Simulation summary

Within HSE06 + spin-orbit coupling, p-type conduction in C9H6O7Sr in #2 is found to have a thermoelectric power (TEP) at 300 K with doping of 1e+18 per cubic centimetre of 692 μV/K, a thermoelectric power (TEP) at 300 K with doping of 1e+19 per cubic centimetre of 494 μV/K, a thermoelectric power (TEP) at 300 K with doping of 1e+20 per cubic centimetre of 297 μV/K and a thermoelectric power (TEP) at 300 K with doping of 1e+21 per cubic centimetre of 111 μV/K.
Within HSE06 + spin-orbit coupling, negative charge carriers (e⁻) in AgMg2GaTe4 in #121 is found to have a thermoelectric power (TEP) at 300 K with doping of 1e+18 per cubic centimetre of -301 μV/K, a thermoelectric power (TEP) at 300 K with doping of 1e+19 per cubic centimetre of -160 μV/K, a thermoelectric power (TEP) at 300 K with doping of 1e+20 per cubic centimetre of -76 μV/K and a thermoelectric power (TEP) at 300 K with doping of 1e+21 per cubic centimetre of -32 μV/K.
Within r2SCAN + spin-orbit coupling, negative charge carriers (e⁻) in rocksalt LaSb (remark: The undoped crystal's own electrons and holes change the coefficient by 10 μV/K or more up to 10²⁰ per cm³ at 300 K, up to 10²⁰ at 600 K and up to 10²⁰ at 900 K, and the second set's often at heavier doping and lower temperature too. Those values hang on the overlap, and on giving electrons and holes the same relaxation time. r2SCAN can close a real gap. HSE06 gives these bands no gap) is found to have a thermoelectric power (TEP) at 300 K with doping of 1e+18 per cubic centimetre of -15 μV/K, a thermoelectric power (TEP) at 300 K with doping of 1e+19 per cubic centimetre of -15 μV/K, a thermoelectric power (TEP) at 300 K with doping of 1e+20 per cubic centimetre of -19 μV/K and a thermoelectric power (TEP) at 300 K with doping of 1e+21 per cubic centimetre of -22 μV/K.
Negative charge carriers (e⁻) in Hf3N4 in #12 was studied in HSE06 + spin-orbit coupling, where its thermoelectric power (TEP) at 300 K with doping of 1e+18 per cubic centimetre equals -501 μV/K, its thermoelectric power (TEP) at 300 K with doping of 1e+19 per cubic centimetre equals -305 μV/K, its thermoelectric power (TEP) at 300 K with doping of 1e+20 per cubic centimetre equals -126 μV/K and its thermoelectric power (TEP) at 300 K with doping of 1e+21 per cubic centimetre equals -26 μV/K.
Within HSE06 + spin-orbit coupling, p-type conduction in LaF3 in #185 is found to have a thermoelectric power (TEP) at 300 K with doping of 1e+18 per cubic centimetre of 615 μV/K, a thermoelectric power (TEP) at 300 K with doping of 1e+19 per cubic centimetre of 417 μV/K, a thermoelectric power (TEP) at 300 K with doping of 1e+20 per cubic centimetre of 228 μV/K and a thermoelectric power (TEP) at 300 K with doping of 1e+21 per cubic centimetre of 86 μV/K.
Within r2SCAN + spin-orbit coupling, p-type conduction in Sr4Al6CrO16 in #119 is found to have a thermoelectric power (TEP) at 300 K with doping of 1e+18 per cubic centimetre of 570 μV/K, a thermoelectric power (TEP) at 300 K with doping of 1e+19 per cubic centimetre of 373 μV/K, a thermoelectric power (TEP) at 300 K with doping of 1e+20 per cubic centimetre of 187 μV/K and a thermoelectric power (TEP) at 300 K with doping of 1e+21 per cubic centimetre of 58 μV/K.
Within HSE06 + spin-orbit coupling, p-type conduction in CsTaB2O6 in #31 is found to have a thermoelectric power (TEP) at 300 K with doping of 1e+18 per cubic centimetre of 726 μV/K, a thermoelectric power (TEP) at 300 K with doping of 1e+19 per cubic centimetre of 528 μV/K, a thermoelectric power (TEP) at 300 K with doping of 1e+20 per cubic centimetre of 331 μV/K and a thermoelectric power (TEP) at 300 K with doping of 1e+21 per cubic centimetre of 141 μV/K.
P-type conduction in Mg3Ga2Se6 in #146 was studied in r2SCAN + spin-orbit coupling, where its thermoelectric power (TEP) at 300 K with doping of 1e+18 per cubic centimetre equals 620 μV/K, its thermoelectric power (TEP) at 300 K with doping of 1e+19 per cubic centimetre equals 422 μV/K, its thermoelectric power (TEP) at 300 K with doping of 1e+20 per cubic centimetre equals 227 μV/K and its thermoelectric power (TEP) at 300 K with doping of 1e+21 per cubic centimetre equals 63 μV/K.
Within r2SCAN + spin-orbit coupling, p-type conduction in GaAlSb2 in #115 (remark: The undoped crystal's own electrons and holes change the coefficient by 10 μV/K or more up to 10¹⁸ per cm³ at 600 K and up to 10¹⁹ at 900 K, and the second set's often at heavier doping and lower temperature too. Those values hang on the gap, and on giving electrons and holes the same relaxation time. r2SCAN usually makes a gap too narrow. HSE06 gives these bands a gap of 0.86 eV) is found to have a thermoelectric power (TEP) at 300 K with doping of 1e+18 per cubic centimetre of 410 μV/K, a thermoelectric power (TEP) at 300 K with doping of 1e+19 per cubic centimetre of 220 μV/K, a thermoelectric power (TEP) at 300 K with doping of 1e+20 per cubic centimetre of 77 μV/K and a thermoelectric power (TEP) at 300 K with doping of 1e+21 per cubic centimetre of 28 μV/K.
P-type conduction in LuBiO2 in #166 was studied in r2SCAN + spin-orbit coupling (remark: The undoped crystal's own electrons and holes change the coefficient by 10 μV/K or more up to 10²¹ per cm³ at 300 K, up to 10²¹ at 600 K and up to 10²¹ at 900 K, and the second set's often at heavier doping and lower temperature too. Those values, of which some even have their sign reversed, hang on the overlap, and on giving electrons and holes the same relaxation time. r2SCAN can close a real gap. HSE06 gives these bands no gap), where its thermoelectric power (TEP) at 300 K with doping of 1e+18 per cubic centimetre equals -3 μV/K, its thermoelectric power (TEP) at 300 K with doping of 1e+19 per cubic centimetre equals -3 μV/K, its thermoelectric power (TEP) at 300 K with doping of 1e+20 per cubic centimetre equals -3 μV/K and its thermoelectric power (TEP) at 300 K with doping of 1e+21 per cubic centimetre equals 0 μV/K.
Holes in CaZn(AsO4)(OH) in P212121 was studied in HSE06 + spin-orbit coupling, where its thermoelectric power (TEP) at 300 K with doping of 1e+18 per cubic centimetre equals 700 μV/K, its thermoelectric power (TEP) at 300 K with doping of 1e+19 per cubic centimetre equals 502 μV/K, its thermoelectric power (TEP) at 300 K with doping of 1e+20 per cubic centimetre equals 305 μV/K and its thermoelectric power (TEP) at 300 K with doping of 1e+21 per cubic centimetre equals 114 μV/K.
Within r2SCAN + spin-orbit coupling, p-type conduction in kawazulite (Bi2Te2Se) (remark: The undoped crystal's own electrons and holes change the coefficient by 10 μV/K or more up to 10¹⁸ per cm³ at 300 K, up to 10¹⁹ at 600 K and up to 10²⁰ at 900 K, and the second set's often at heavier doping and lower temperature too. Those values, of which some even have their sign reversed, hang on the gap, and on giving electrons and holes the same relaxation time. r2SCAN usually makes a gap too narrow. HSE06 gives these bands a gap of 0.27 eV) is found to have a thermoelectric power (TEP) at 300 K with doping of 1e+18 per cubic centimetre of 463 μV/K, a thermoelectric power (TEP) at 300 K with doping of 1e+19 per cubic centimetre of 334 μV/K, a thermoelectric power (TEP) at 300 K with doping of 1e+20 per cubic centimetre of 147 μV/K and a thermoelectric power (TEP) at 300 K with doping of 1e+21 per cubic centimetre of 33 μV/K.
Within r2SCAN + spin-orbit coupling, p-type conduction in VRuAs in #216 (remark: The undoped crystal's own electrons and holes change the coefficient by 10 μV/K or more up to 10¹⁹ per cm³ at 600 K and up to 10²⁰ at 900 K, and the second set's often at heavier doping and lower temperature too. Those values, of which some even have their sign reversed, hang on the gap, and on giving electrons and holes the same relaxation time. r2SCAN usually makes a gap too narrow. HSE06 gives these bands a gap of 1.08 eV) is found to have a thermoelectric power (TEP) at 300 K with doping of 1e+18 per cubic centimetre of 632 μV/K, a thermoelectric power (TEP) at 300 K with doping of 1e+19 per cubic centimetre of 435 μV/K, a thermoelectric power (TEP) at 300 K with doping of 1e+20 per cubic centimetre of 245 μV/K and a thermoelectric power (TEP) at 300 K with doping of 1e+21 per cubic centimetre of 89 μV/K.
P-type conduction in lucabindiite (KAs4O6Cl) was studied in HSE06 + spin-orbit coupling, where its thermoelectric power (TEP) at 300 K with doping of 1e+18 per cubic centimetre equals 690 μV/K, its thermoelectric power (TEP) at 300 K with doping of 1e+19 per cubic centimetre equals 492 μV/K, its thermoelectric power (TEP) at 300 K with doping of 1e+20 per cubic centimetre equals 295 μV/K and its thermoelectric power (TEP) at 300 K with doping of 1e+21 per cubic centimetre equals 112 μV/K.
Electrons in Sr2CaUO6 in P21/c was studied in r2SCAN + spin-orbit coupling (remark: The electrons are so heavy that they may hop rather than move in bands, which the calculation assumes), where its thermoelectric power (TEP) at 300 K with doping of 1e+18 per cubic centimetre equals -799 μV/K, its thermoelectric power (TEP) at 300 K with doping of 1e+19 per cubic centimetre equals -600 μV/K, its thermoelectric power (TEP) at 300 K with doping of 1e+20 per cubic centimetre equals -402 μV/K and its thermoelectric power (TEP) at 300 K with doping of 1e+21 per cubic centimetre equals -198 μV/K.
Negative charge carriers (e⁻) in rhombohedral B4C in #166 was studied in r2SCAN + spin-orbit coupling, where its thermoelectric power (TEP) at 300 K with doping of 1e+18 per cubic centimetre equals -666 μV/K, its thermoelectric power (TEP) at 300 K with doping of 1e+19 per cubic centimetre equals -468 μV/K, its thermoelectric power (TEP) at 300 K with doping of 1e+20 per cubic centimetre equals -274 μV/K and its thermoelectric power (TEP) at 300 K with doping of 1e+21 per cubic centimetre equals -108 μV/K.
Within HSE06, p-type conduction in β′-As2Te3 in #11 is found to have a thermoelectric power (TEP) at 300 K with doping of 1e+18 per cubic centimetre of 506 μV/K, a thermoelectric power (TEP) at 300 K with doping of 1e+19 per cubic centimetre of 312 μV/K, a thermoelectric power (TEP) at 300 K with doping of 1e+20 per cubic centimetre of 144 μV/K and a thermoelectric power (TEP) at 300 K with doping of 1e+21 per cubic centimetre of 47 μV/K.
Negative charge carriers (e⁻) in WMoSe4 in #187 was studied in HSE06 + spin-orbit coupling, where its thermoelectric power (TEP) at 300 K with doping of 1e+18 per cubic centimetre equals -511 μV/K, its thermoelectric power (TEP) at 300 K with doping of 1e+19 per cubic centimetre equals -318 μV/K, its thermoelectric power (TEP) at 300 K with doping of 1e+20 per cubic centimetre equals -156 μV/K and its thermoelectric power (TEP) at 300 K with doping of 1e+21 per cubic centimetre equals -68 μV/K.
Within r2SCAN + spin-orbit coupling, p-type conduction in BiSiTe3 in #148 (remark: The undoped crystal's own electrons and holes change the coefficient by 10 μV/K or more up to 10¹⁹ per cm³ at 600 K and up to 10¹⁹ at 900 K, and the second set's often at heavier doping and lower temperature too. Those values, of which some even have their sign reversed, hang on the gap, and on giving electrons and holes the same relaxation time. r2SCAN usually makes a gap too narrow. HSE06 gives these bands a gap of 0.39 eV) is found to have a thermoelectric power (TEP) at 300 K with doping of 1e+18 per cubic centimetre of 349 μV/K, a thermoelectric power (TEP) at 300 K with doping of 1e+19 per cubic centimetre of 187 μV/K, a thermoelectric power (TEP) at 300 K with doping of 1e+20 per cubic centimetre of 101 μV/K and a thermoelectric power (TEP) at 300 K with doping of 1e+21 per cubic centimetre of 30 μV/K.
Negative charge carriers (e⁻) in SiO2 in #182 was studied in r2SCAN + spin-orbit coupling, where its thermoelectric power (TEP) at 300 K with doping of 1e+18 per cubic centimetre equals -421 μV/K, its thermoelectric power (TEP) at 300 K with doping of 1e+19 per cubic centimetre equals -229 μV/K and its thermoelectric power (TEP) at 300 K with doping of 1e+20 per cubic centimetre equals -77 μV/K.
Negative charge carriers (e⁻) in C6H8BKN4 in #36 was studied in HSE06 + spin-orbit coupling, where its thermoelectric power (TEP) at 300 K with doping of 1e+18 per cubic centimetre equals -582 μV/K, its thermoelectric power (TEP) at 300 K with doping of 1e+19 per cubic centimetre equals -384 μV/K, its thermoelectric power (TEP) at 300 K with doping of 1e+20 per cubic centimetre equals -195 μV/K and its thermoelectric power (TEP) at 300 K with doping of 1e+21 per cubic centimetre equals -52 μV/K.
Holes in ZnBeGe2N4 in I-4 was studied in r2SCAN + spin-orbit coupling, where its thermoelectric power (TEP) at 300 K with doping of 1e+18 per cubic centimetre equals 602 μV/K, its thermoelectric power (TEP) at 300 K with doping of 1e+19 per cubic centimetre equals 404 μV/K, its thermoelectric power (TEP) at 300 K with doping of 1e+20 per cubic centimetre equals 216 μV/K and its thermoelectric power (TEP) at 300 K with doping of 1e+21 per cubic centimetre equals 90 μV/K.
Within HSE06, electrons in SmMgTl in P-62m is found to have a thermoelectric power (TEP) at 300 K with doping of 1e+18 per cubic centimetre of -14 μV/K, a thermoelectric power (TEP) at 300 K with doping of 1e+19 per cubic centimetre of -14 μV/K, a thermoelectric power (TEP) at 300 K with doping of 1e+20 per cubic centimetre of -14 μV/K and a thermoelectric power (TEP) at 300 K with doping of 1e+21 per cubic centimetre of -20 μV/K.
Within r2SCAN+U + spin-orbit coupling, p-type conduction in majindeite (Mg2Mo3O8) (remark: The holes are so heavy that they may hop rather than move in bands, which the calculation assumes) is found to have a thermoelectric power (TEP) at 300 K with doping of 1e+18 per cubic centimetre of 825 μV/K, a thermoelectric power (TEP) at 300 K with doping of 1e+19 per cubic centimetre of 626 μV/K, a thermoelectric power (TEP) at 300 K with doping of 1e+20 per cubic centimetre of 428 μV/K and a thermoelectric power (TEP) at 300 K with doping of 1e+21 per cubic centimetre of 228 μV/K.